{"compound": "GaAl₂Sb₃", "space_group": "P3m1, No. 156", "method": "DFT-PBEsol", "cell volume [Å³]": 174.5, "number of formula units Z": 1}
{"compound": "K2NiF4-type Ca2SiO4", "space_group": "I4/mmm", "method": "BEEF-vdW", "cell volume (Z = 2) [Å³]": 153.8}